C₁₂H₉BrN₂ (P1̄, No. 2) by r2SCAN+rVV10 → electron mass (at 4° from a) 2.5 m_e, electron mass (at 2° from [1−1−1]) 7.0 m_e, electron mass (at 13° from [01−1]) 26 m_e